Computed values

## orthorhombic francium gadolinium copper sulfide (FrGdCuS3) [Cmcm, orthorhombic]
r2SCAN+rVV10 results
energy above the convex hull: 30 meV per atom
electronic DOS g(EF): 0.40 per eV per atom
bare Sommerfeld coefficient: 5.70 mJ/(mol K²)
density: 5.53 g/cm³

## monoclinic zirconium vanadium oxide (ZrVO4) [C2/m, monoclinic]
r2SCAN+U results
CV at 50 K: 13.2 J/(mol K)
CV at 100 K: 42.6 J/(mol K)
CV at 200 K: 87.6 J/(mol K)
CV at 298 K: 111.6 J/(mol K)
CV at 600 K: 137.4 J/(mol K)
CV at 1000 K: 145.2 J/(mol K)

## cubic gallium aluminum phosphide (GaAl3P4) [P-43m, cubic]
r2SCAN results
50 K vibrational entropy: 9.6 J/(mol K)
100 K vibrational entropy: 40.8 J/(mol K)
200 K vibrational entropy: 112.0 J/(mol K)
298 K vibrational entropy: 172.8 J/(mol K)
600 K vibrational entropy: 299.2 J/(mol K)
1000 K vibrational entropy: 397.6 J/(mol K)

## HgZnTeSe [R3m], element: Hg
r2SCAN+rVV10, harmonic results
upper-to-lower edge frequency ratio of the lowest phonon band gap (r2SCAN, 1 if no gap): 1.07
zero-point energy (ZPE) calculated with r2SCAN: 21.6 meV per atom
S_vib(298 K, r2SCAN): 182.0 J/(mol K)
Hg phonon band center from r2SCAN: 59 cm-1
mean force constant of Hg (r2SCAN): 67 N/m
one-dimensional root-mean-square displacement of mercury at 0 K from r2SCAN: 0.0482 Å

## hexagonal Nb2Se3Te [P-6m2, hexagonal]
PBEsol+DMFT results
electronic specific heat coefficient: 20.592 mJ/(mol K²)

## tetragonal Sc-Mg-Hf compound Sc4Mg5Hf [P4/mmm, tetragonal]
r2SCAN results
energy above the convex hull: 47 meV per atom
atomisation energy per atom: 3.09 eV atom⁻¹
electronic DOS g(EF): 0.91 per eV per atom
bare Sommerfeld coefficient: 21.5 mJ/(mol K²)
density: 3.50 g/cm³
SOC-corrected formation energy: 0.013 eV atom⁻¹

## tetragonal Ti-Nb-Ru compound TiNb3Ru4 [P4/mmm, tetragonal]
r2SCAN results
energy above the convex hull: 52 meV per atom
atomisation energy per atom: 6.53 eV atom⁻¹
electronic DOS g(EF): 0.66 per eV per atom
bare Sommerfeld coefficient: 12.40 mJ/(mol K²)
density: 9.79 g/cm³

## SrRu2S4O2 [C2]
PBEsol+DMFT results
electronic specific heat coefficient: 6.849 mJ/(mol K²)